Computed values

- InGaAlAs₃ (No. 44): PET-OMat-S (machine-learned potential) bulk modulus B0 57 GPa
- B2 ZrRu: r²SCAN bulk modulus B0 192 GPa
- BN (No. 216): PBEsol bulk modulus B0 387 GPa [measured: bulk modulus = 369 GPa (cubic)]
- K₃AuO (No. 221), -1.5% biaxial strain in the (001) plane: PBEsol bulk modulus B0 24 GPa
- OsAl2 (I4/mmm): PET-OMAD-S (machine-learned potential) bulk modulus B0 186 GPa
- 3C-SiC, +1.5% uniaxial strain along [111]: PBEsol bulk modulus B0 212 GPa [measured: unstrained SiC (3C, F-43m): bulk modulus = 227 GPa (Raman)]
- K₂MgB₃P₅ (No. 4): r2SCAN+rVV10 bulk modulus B0 55 GPa
- LiAgPo (No. 216): r2SCAN+rVV10 bulk modulus B0 38 GPa
- NaGe₂ (No. 164): PET-OMAD-S (machine-learned potential) bulk modulus B0 32 GPa
- Hf3ZrN4 (P-6m2): SevenNet-0 (machine-learned potential) bulk modulus B0 266 GPa
- AuGaO₂ (No. 166): PBEsol bulk modulus B0 176 GPa
- Cs₂Co₂Sn₃O₁₀ (No. 12): r²SCAN bulk modulus B0 129 GPa